Simulation summary

Task: estimate the PBEsol result for In3BAsSb3 (R3m, rhombohedral).
Answer: computed bandgap 0.0 eV

Q: What does r2SCAN give for PtSc2 (P-62m, hexagonal)?
A: The average QTAIM charge of Sc is 1.51 e and the average QTAIM charge of Pt is -3.02 e.

Q: What does r2SCAN give for Ga2InAsSb2 (Imm2) (+4.5% uniaxial strain along [001]) (remark: without LO-TO splitting)?
A: The highest-frequency Γ mode without LO–TO splitting is 227 cm^-1.

Q: What does r2SCAN give for Pt14TiMg (P4/mmm, tetragonal)?
A: The C_abs/V of a small sphere in water (400–700 nm) is 11 μm²/μm³ and the C_abs/V of a small sphere in water (700–1350 nm) is 2.8 μm²/μm³.

Task: estimate the r2SCAN result for GaAl3P3Sb (Cm) (at 4 GPa).
Answer: frequency of the lowest Γ-point optical mode (negative values denote imaginary frequencies) 59.88 cm^-1

Task: estimate the r2SCAN result for wollastonite-type CaGeO3.
Answer: computed bandgap 4.3 eV

Task: estimate the r2SCAN result for Cu8Si (I4/mmm).
Answer: relative increase in electrical resistivity with temperature at 300 K 0.37 % per K, resistivity ρ at T = 77 K 0.72 μΩ-cm, ρ_wire (8 nm, 300 K, best of three axes) 12 μΩ-cm, 300 K current-weighted mean free path of conduction electrons 18 nm, Drude scattering time τ at 300 K 18 fs and κel at 300 K from the Wiedemann–Franz relation 150 W/m-K

Q: What does PBEsol give for Sn5GeSi4C2 (Cm, monoclinic) (under biaxial strain of +2% in the (001) plane)?
A: The total energy per atom referenced to zero strain is 9.218 meV/atom and the ⟨σ∥⟩ (tension positive) is 3.314 GPa.

Q: What does HSE06 give for Os3V2Si2 (R3m, rhombohedral)?
A: The computed bandgap is 0.7 eV.

Q: What does PBEsol give for Fe7Pd3 (C2/m, monoclinic) (alternating spin-up and spin-down (010) planes)?
A: The volume is 12 Å³ per atom.

Task: estimate the r2SCAN result for PtMg2La (Cmcm, orthorhombic).
Answer: plasma frequency ωp 3.24 eV, Fermi-surface rms average of vF 4.17 ×10⁵ m/s, ρλ 21.5 ×10⁻¹⁶ Ω m², smallest principal plasma frequency 2.14 eV, largest principal value of ωp 4.24 eV and ρλ along the most favorable axis 13.8 ×10⁻¹⁶ Ω m²

Q: What does r2SCAN+rVV10 give for Ga2Zn2SrBa2 (R-3m, rhombohedral)?
A: The C11 is 52.2 GPa, the C12 is 5.1 GPa, the C13 is 17.8 GPa, the C33 is 15.4 GPa, the C44 is 6.4 GPa and the C14 is 1.2 GPa.